First-principles data

Task: estimate the r2SCAN+rVV10 result for NaZn2F5 (Cmcm).
Answer: unit-cell volume 395.8 Å³ and number of atoms in the cell 32

Task: estimate the PBE+D3 result for Ti3AlC2 (P63/mmc).
Answer: unit-cell volume 148.0 Å³, number of atoms in the cell 12 and volume per atom 12.33 Å³

Q: What does DFT-r2SCAN give for Al3Zr6Hf2Y (P4mm, tetragonal)?
A: The unit-cell volume (12 atoms) is 256.2 Å³ and the volume per atom is 21.35 Å³.

Q: What does r2SCAN+rVV10 give for C12H17BO4S (P-1, triclinic)?
A: The unit-cell volume is 632.1 Å³, the number of formula units Z is 2 and the volume per atom is 9.030 Å³.

Q: What does DFT-PBEsol give for Hf2N2O (C2/m)?
A: The unit-cell volume is 347.8 Å³ and the number of atoms in the cell is 30.

Q: What does DFT-HSE06 give for AgMgS2O6 (C2/m, monoclinic)?
A: The unit-cell volume is 271.6 Å³, the number of atoms in the cell is 20 and the volume per atom is 13.58 Å³.

Q: What does DFT-r2SCAN give for Zr4YN5 (I4/m, tetragonal)?
A: The unit-cell volume is 249.4 Å³ and the number of formula units Z is 2.

Task: estimate the optB86b-vdW result for LaTe2S (Cmcm, orthorhombic).
Answer: unit-cell volume 455.4 Å³ and number of formula units Z 4